Computed values

Calculations on HfSn2S4 (space group Pbam) (carriers: electrons) with HSE06 with spin-orbit coupling where it matters, at 300 K yield a HSE06 electron DOS mass of 2.12 m_e.